DFT results

- tetragonal Ba₂Br₂FH (space group P4̄m2, #115): AFQMC cohesive energy 4.208 eV/atom
- cubic S₈SbV₄ (space group F4̄3m, #216): r2SCAN meta-GGA cohesive energy 4.41 eV/atom, density 3.76 g/cm³, formation energy with spin-orbit coupling -0.953 eV/atom
- Ba2Cu (space group Pnma): r2SCAN+rVV10 cohesive energy 2.85 eV/atom, density 4.27 g/cm³
- orthorhombic H₃KNa₂ (space group Immm, #71): AFQMC cohesive energy 1.964 eV/atom
- tetragonal AgAlSr₆ (space group I4/mmm, #139): r2SCAN meta-GGA cohesive energy 2.24 eV/atom, density 3.20 g/cm³
- cubic beryllium sulphide (space group Fm3̄m, #225): AFQMC cohesive energy 3.953 eV/atom; vs expt.: BeS (F-43m): cohesive energy 824 kJ/mol (heats of formation)
- tetragonal BiNiPt₅ (space group P4/mmm, #123): r2SCAN meta-GGA cohesive energy 5.10 eV/atom, density 17.15 g/cm³
- Y3InS (space group Pnma): r2SCAN+rVV10 cohesive energy 4.99 eV/atom, density 5.29 g/cm³